First-principles data

FeCuN (P4/nmm) by DFT-PBEsol => min. optical phonon freq. at Γ (imag. as negative) 59.83 cm^-1
Hf2MoPd (P4/mmm) by DFT-PBEsol => min. optical phonon freq. at Γ (imag. as negative) 82.21 cm^-1
Sn3Si6C (Imm2), ε_biax = +3% in the (001) plane by DFT-PBEsol => min. optical phonon freq. at Γ (imag. as negative) -97.09 cm^-1
HgZn3SeTe3 (Pmm2), shear strain of +3.38% between the [100] and [010] directions by SevenNet-l3i5 (machine-learned potential) => min. optical phonon freq. at Γ (imag. as negative) 26.39 cm^-1
Re2Al (I4/mmm) by DFT-r2SCAN => min. optical phonon freq. at Γ (imag. as negative) 210.9 cm^-1, ab-plane electron-phonon resistivity at room temperature 13.03 micro-ohm cm, ρph(300 K) along c 21.95 micro-ohm cm, λe-ph 0.371, electronic MFP λe (T = 300 K) 10.30 nm
BaMn2Bi2 (P-3m1) by DFT-HSE06 (remark: not the ground state) => min. optical phonon freq. at Γ (imag. as negative) 44.77 cm^-1
Na2Ga2SeTe3 (C2) by DFT-PBEsol => min. optical phonon freq. at Γ (imag. as negative) 30.93 cm^-1, orientationally averaged electronic relative permittivity εr,∞ 6.707, directionally averaged long-wavelength refractive index 2.590
W2B (tungsten hemiboride) (I4/mcm) by PET-OMAD-S (machine-learned potential) => min. optical phonon freq. at Γ (imag. as negative) 31.28 cm^-1
BaPbC4N4S4 (C2) by DFT-r2SCAN => min. optical phonon freq. at Γ (imag. as negative) 26.00 cm^-1
FrKCl2 (R-3m) by DFT-r2SCAN => min. optical phonon freq. at Γ (imag. as negative) 60.94 cm^-1, orientationally averaged electronic relative permittivity εr,∞ 2.380, directionally averaged long-wavelength refractive index 1.543, extraordinary minus ordinary refractive index 0.007
TaRh2 (Cmmm), ε_biax = +0.8% in the (001) plane by DFT-r2SCAN => min. optical phonon freq. at Γ (imag. as negative) 86.07 cm^-1
ZrGeSb (P4/nmm), +2% uniaxial deformation along [001] by DFT-r2SCAN => min. optical phonon freq. at Γ (imag. as negative) 96.19 cm^-1